{"compound": "LaAg4", "space_group": "I4/mmm", "method": "HSEsol", "conventional cell volume (10 atoms) [Å³]": 213.8, "volume per atom [Å³]": 21.38}
{"compound": "monoclinic W2V2B3C", "space_group": "Cm", "method": "GGA-PBEsol", "conventional cell volume [Å³]": 150.2, "number of atoms in the cell": 16, "volume per atom [Å³]": 9.389}
{"compound": "tetragonal Cu2NiPt", "space_group": "I4/mmm", "method": "r²SCAN", "conventional cell volume [Å³]": 97.95, "number of formula units Z": 2}
{"compound": "rhombohedral HgSiCl6", "space_group": "R-3", "method": "HSE", "conventional cell volume (hexagonal axes) [Å³]": 553.1, "number of formula units Z": 3}
{"compound": "tetragonal RbAsO2", "space_group": "I-4", "method": "GGA-PBEsol", "conventional cell volume [Å³]": 669.4, "number of atoms in the cell": 32}
{"compound": "fcc Pt", "method": "MEAM (force field)", "conventional cell volume [Å³]": 60.11, "number of atoms in the cell": 4}
{"compound": "trigonal Be5CaAs4", "space_group": "P-3m1", "method": "r²SCAN", "conventional cell volume [Å³]": 157.0, "number of atoms in the cell": 10}
{"compound": "MoPt3Al2", "space_group": "P4/mmm", "method": "r²SCAN", "conventional cell volume (Z = 1) [Å³]": 87.42}
{"compound": "tetragonal Zn2HgCdSe4", "space_group": "I-4", "method": "LDA", "conventional cell volume [Å³]": 393.5, "number of formula units Z": 2, "volume per atom [Å³]": 24.59}
{"compound": "hexagonal Ag3Ca3As2P", "space_group": "P-62m", "method": "GGA-PBEsol", "conventional cell volume (9 atoms) [Å³]": 181.4}
{"compound": "cubic VN", "method": "GFN1-xTB (tight binding)", "conventional cell volume [Å³]": 66.66, "number of formula units Z": 4}
{"compound": "trigonal Ga2Mg2Se4S", "space_group": "P-3m1", "method": "HSE06+D3", "conventional cell volume [Å³]": 194.7, "number of formula units Z": 1}
{"compound": "monoclinic V2HgO6", "space_group": "C2/m", "method": "r²SCAN", "conventional cell volume [Å³]": 239.4, "number of atoms in the cell": 18}
{"compound": "α-V2O5", "space_group": "Pmmn", "method": "LDA", "conventional cell volume (14 atoms) [Å³]": 162.7, "volume per atom [Å³]": 11.62}
{"compound": "tetragonal Sn3PtPd4Ba2", "space_group": "P-4m2", "method": "r²SCAN", "conventional cell volume [Å³]": 235.8, "number of atoms in the cell": 10}
{"compound": "SrPdPt2O6", "space_group": "Cmmm", "method": "r²SCAN", "conventional cell volume [Å³]": 247.8, "number of formula units Z": 2, "volume per atom [Å³]": 12.39}
{"compound": "orthorhombic SnSiO4", "space_group": "Pmma", "method": "SevenNet-l3i5 (machine-learned potential)", "conventional cell volume [Å³]": 271.3, "number of formula units Z": 2, "volume per atom [Å³]": 22.61}
{"compound": "trigonal ordered Mg0.25Cd0.25Zn0.5O", "space_group": "P3m1", "method": "PET-OMat-S+D3(BJ) (machine-learned potential)", "conventional cell volume (8 atoms) [Å³]": 104.9}
{"compound": "rhombohedral TlYbSSe", "space_group": "R3m", "method": "PET-OMat-S (machine-learned potential)", "remark": "doubtful: it relaxed to a cell whose proportions differ from the given one's by over 8%", "conventional cell volume (hexagonal axes, Z = 3) [Å³]": 326.5, "volume per atom [Å³]": 27.21}
{"compound": "cubic SnNi2O4", "space_group": "Fd-3m", "method": "MACE-MPA-0 (machine-learned potential)", "remark": "not the ground state", "conventional cell volume (56 atoms) [Å³]": 638.6}
{"compound": "cubic CdW31", "space_group": "Fm-3m", "method": "r²SCAN", "conventional cell volume [Å³]": 2047, "number of formula units Z": 4}
{"compound": "trigonal PdBa6Cs2", "space_group": "P-3m1", "method": "r2SCAN+rVV10", "conventional cell volume (Z = 1) [Å³]": 586.6}
{"compound": "tetragonal ordered CuIn0.5Al0.5Se2", "space_group": "I-4", "method": "LDA", "conventional cell volume (16 atoms) [Å³]": 355.3, "volume per atom [Å³]": 22.21}
{"compound": "orthorhombic MnGd3B5Si2", "space_group": "Cmcm", "method": "PBE+U", "conventional cell volume (44 atoms) [Å³]": 605.0}
{"compound": "hexagonal Y2OTe2", "space_group": "P-6m2", "method": "r²SCAN", "conventional cell volume (Z = 1) [Å³]": 139.0}
{"compound": "tetragonal ZnBr2", "space_group": "I4_1/acd", "method": "vdW-DF2", "conventional cell volume [Å³]": 3083, "number of atoms in the cell": 96}
{"compound": "W6Cr7", "space_group": "R-3m", "method": "MACE-MPA-0 (machine-learned potential)", "conventional cell volume (hexagonal axes) [Å³]": 529.6, "number of formula units Z": 3}
{"compound": "cubic ScGe2TaS6", "space_group": "Fm-3m", "method": "GGA-PBEsol", "conventional cell volume [Å³]": 880.2, "number of formula units Z": 4}
{"compound": "β-NiZn", "space_group": "Pm-3m", "method": "r²SCAN", "conventional cell volume [Å³]": 23.22, "number of atoms in the cell": 2}
{"compound": "orthorhombic ZrP2O7", "space_group": "Pnnm", "method": "HSE", "conventional cell volume (20 atoms) [Å³]": 312.0}
{"compound": "Zn3Ge", "space_group": "Pm-3m", "method": "PET-OMAD-S (machine-learned potential)", "conventional cell volume (4 atoms) [Å³]": 61.55}
{"compound": "B2 ZnY", "space_group": "Pm-3m", "method": "SevenNet-0 (machine-learned potential)", "conventional cell volume (Z = 1) [Å³]": 45.94}